First-principles data

ThP$_2$ [P4/nmm] / r2SCAN / volume of the unit cell: 132.2 Å³ / number of formula units Z: 2 / volume per atom: 22.04 Å³
Hg$_2$CdZnSeS$_3$ [P1] / r2SCAN+rVV10 / volume of the unit cell (8 atoms): 195.9 Å³
EuGe2-type calcium disilicide / RPBE / volume of the unit cell: 66.98 Å³ / number of formula units Z: 1 / volume per atom: 22.33 Å³
FeTeS [Pmn2$_1$] / PET-OMat-S+D3(BJ) (machine-learned potential) / volume of the unit cell: 100.5 Å³ / number of formula units Z: 2 / volume per atom: 16.76 Å³
Ba$_2$SrMg$_3$O$_6$ [C2] / r2SCAN / volume of the unit cell (Z = 2): 392.9 Å³
SiO2 [P6222] / HSE06 / volume of the unit cell (Z = 3): 123.1 Å³
cadmium selenide (CdSe) [R3m] / HSE06 / volume of the unit cell (hexagonal axes): 522.1 Å³ / number of atoms in the cell: 18
Lu$_5$ScWO$_{12}$ [P1] / PET-OMAD-S (machine-learned potential) / volume of the unit cell (19 atoms): 239.6 Å³
K$_2$S$_2$O$_5$ [P2$_1$/m] / SOGGA / volume of the unit cell: 317.2 Å³ / number of formula units Z: 2
ScBP2 [Cm] / MACE-MPA-0 (machine-learned potential) / volume of the unit cell (24 atoms): 376.9 Å³ / volume per atom: 15.71 Å³
FePt$_4$Ni$_3$ [I4/mmm] / PBEsol / volume of the unit cell (16 atoms): 208.1 Å³ / volume per atom: 13.01 Å³
Y6PdP2Se3 [C2/m] / r2SCAN / volume of the unit cell: 569.8 Å³ / number of formula units Z: 2
Fr$_2$NbSeI$_5$ [I4mm] / HSE06 / volume of the unit cell: 820.9 Å³ / number of atoms in the cell: 18
TiSnF$_8$ [Cmmm] / r2SCAN+rVV10 / volume of the unit cell: 243.2 Å³ / number of atoms in the cell: 20
FeB-type lanthanum monosilicide / MACE-MPA-0 (a learned potential that was trained on PBE), at its own relaxed structure and not DFT's / volume of the unit cell (8 atoms): 201.4 Å³
LiBe$_4$AlN$_4$ [P$\bar{3}$m1] / r2SCAN / volume of the unit cell: 280.0 Å³ / number of atoms in the cell: 40